DFT results

At the DFT-r2SCAN level, NaRhBi in P4/nmm shows a formation energy per atom of -0.3 eV per atom. According to DFT-r2SCAN, Ca<sub>3</sub>Zn<sub>4</sub>ON<sub>4</sub> in R-3m has a formation energy per atom of -1.0 eV per atom. According to DFT-r2SCAN, ordered Cd<sub>0.5</sub>Zn<sub>0.5</sub>GeP<sub>2</sub> in I-4 has a formation energy per atom of -0.2 eV per atom. According to rev-vdW-DF2, Pt<sub>3</sub>Pd<sub>3</sub>Ge<sub>2</sub>Si in P-6 (remark: doubtful: it includes the strain energy of another functional's geometry) has a formation energy per atom of -0.5 eV per atom. According to r²SCAN+rVV10, Rb<sub>2</sub>Sc<sub>2</sub>InTe<sub>6</sub> in C2/m has a formation energy per atom of -1.1 eV per atom. At the DFT-HSE06 level, Mo2IrRu5Al4 in I4/mmm shows a formation energy per atom of -0.7 eV per atom. According to r²SCAN+U, NaMn<sub>2</sub>CrF<sub>8</sub> in Cmmm has a formation energy per atom of -3.0 eV per atom. At the PBEsol+D3(BJ) level, Sr<sub>5</sub>MgS<sub>6</sub> in C2/m (remark: doubtful: it includes the strain energy of another functional's geometry) shows a formation energy per atom of -2.2 eV per atom. According to DFT-HSE06, CuAlTeS in I2<sub>1</sub>2<sub>1</sub>2<sub>1</sub> has a formation energy per atom of -0.7 eV per atom. At the r²SCAN+U+rVV10 level, Fe2PdCl8 in C2/m shows a formation energy per atom of -0.9 eV per atom. According to r²SCAN+rVV10, Cs<sub>3</sub>Ag<sub>2</sub>BiBr<sub>8</sub> in P-3m1 has a formation energy per atom of -1.2 eV per atom. At the r²SCAN+D3(BJ)+SOC level, CaCdI<sub>4</sub> in C2/m shows a formation energy per atom of -1.5 eV per atom.